Computed values

Crystal & Symmetry & Functional & Result \\
\hline
Pd3AgH & Pm-3m & DFT (PBE) & cell volume 66.05 Å³; number of atoms in the cell 5; volume per atom 13.21 Å³ \\
La2YSe3 & Immm & DFT (PBEsol) & volume of the conventional unit cell 310.1 Å³; number of atoms in the cell 12 \\
Cs2NiBr5 & P4/mmm & r2SCAN meta-GGA & volume of the unit cell 298.8 Å³; number of atoms in the cell 8 \\
ScTi2B4C & R-3m & DFT (PBEsol) & cell volume (hexagonal axes, Z = 3) 222.7 Å³ \\
Tl4InGa3Se8 & P-42m & PET-OMAD-S (machine-learned potential) & volume of the conventional unit cell 412.9 Å³; number of atoms in the cell 16 \\
PdIrSi & P-62m & PET-OMat-S (machine-learned potential) & cell volume V (Z = 3) 130.1 Å³ \\
NiAg3Cu4 & Pmm2 & DFT (PBEsol) & unit cell volume (Z = 1) 105.9 Å³ \\
CsAgRuBrCl5 & P1 & PET-OMat-S (machine-learned potential) & volume of the conventional unit cell (Z = 1) 310.0 Å³ \\
LaMgGa & P-62m & r2SCAN meta-GGA & unit cell volume (Z = 3) 230.5 Å³ \\
LiAlS2 & Pmmm & DFT (PBE) & cell volume (4 atoms) 86.64 Å³ \\
ScCuSnS3 & Cmc21 & DFT (PBEsol) & volume of the conventional unit cell 460.1 Å³; number of formula units Z 4; volume per atom 19.17 Å³ \\
PtCoAl & P63/mmc & EAM (force field) & unit-cell volume (Z = 2) 80.65 Å³; volume per atom 13.44 Å³ \\